When a W(Nb) center in melt-quenched amorphous niobium-oxygen (28.6 at.% Nb and 71.4 at.% O) (site-to-site average) is calculated with DFT-HSE06 (remark: this method failed its lab check; a learned potential made the glass), the E(+/0) - E_VBM is 3.88 eV and the donor ionization energy (+/0) is 0.43 eV. We ran DFT-HSE06 on a V(Sn) center in Ti2Pt2SnSi [Pm, #6] (site 1b, x/a = 0.37, y/b = 0.5, z/c = 0.62) (remark: further charges may be stable) and found that its E(2+/+) - E_VBM is 0.31 eV, its E_CBM - E(2+/+) is 1.13 eV, its E(+/0) - E_VBM is 0.67 eV, its donor ionization energy (+/0) is 0.77 eV, its acceptor ionization energy (0/-) is 0.71 eV and its E_CBM - E(0/-) is 0.72 eV. When an As(Zn) center in chalcopyrite ZnGeAs2 is calculated with r²SCAN with HSE06 band edges (remark: further charges may be stable), the E(2+/+) - E_VBM is 0.14 eV, the E_CBM - E(2+/+) is 0.89 eV, the E(+/-) - E_VBM is 0.93 eV and the E_CBM - E(+/-) is 0.10 eV. When a Sr(i) center in Ba2SrO3 [Immm, #71] is calculated with r²SCAN with HSE06 band edges (remark: further charges may be stable), the E(2+/+) - E_VBM is 3.53 eV, the E_CBM - E(2+/+) is 0.02 eV, the E(+/0) - E_VBM is 3.54 eV and the donor ionization energy (+/0) is 0.00 eV. We ran r²SCAN with HSE06 band edges on Ge on B's site in Ca3(BO3)2 [R-3c] (remark: further charges may be stable) and found that its E(+/0) - E_VBM is 2.39 eV, its donor ionization energy (+/0) is 4.36 eV, its acceptor ionization energy (0/-) is 3.21 eV and its E_CBM - E(0/-) is 3.55 eV. We ran DFT-HSE06 on a N(Te) center in ZnBe3Te4 [P-43m, #215] and found that its acceptor ionization energy (0/-) is 0.12 eV and its E_CBM - E(0/-) is 2.59 eV. When B on Si's site next to Ge on Si's site in β-Si3N4 [P63/m] is calculated with DFT-r2SCAN, the acceptor ionization energy (0/-) is 0.38 eV. When a V(S) center in Rb2SrThS4 [P2/m, #10] (Wyckoff position 2m (0.26, 0, 0.7)) is calculated with DFT-HSE06 (remark: further charges may be stable), the E(2+/+) - E_VBM is 2.05 eV, the E_CBM - E(2+/+) is 1.15 eV, the E(+/0) - E_VBM is 3.15 eV and the donor ionization energy (+/0) is 0.06 eV. When a Zr(Y) center in spinel Y2ZnSe4 is calculated with DD-RSH-CAM, the E(+/0) - E_VBM is 1.42 eV and the donor ionization energy (+/0) is 0.01 eV. When a Te(Al) center in Al2TeSe2 [I41md, #109] is calculated with r²SCAN+rVV10 with HSE06 band edges (remark: further charges may be stable), the acceptor ionization energy (0/-) is 1.36 eV, the E_CBM - E(0/-) is 1.93 eV, the E(-/3-) - E_VBM is 2.01 eV and the E_CBM - E(-/3-) is 1.27 eV. When Ge vacancy in Mg2GeSe4 [Pnma] is calculated with r²SCAN with HSE06 band edges (remark: further charges may be stable), the E(3-/4-) - E_VBM is 2.28 eV. When Y on Sr's site in SrYF5 [C2/c] is calculated with r²SCAN with HSE06 band edges, the E(+/0) - E_VBM is 8.24 eV, the donor ionization energy (+/0) is 1.24 eV, the acceptor ionization energy (0/-) is 8.70 eV, the E_CBM - E(0/-) is 0.79 eV, the E(-/2-) - E_VBM is 9.03 eV and the E_CBM - E(-/2-) is 0.46 eV.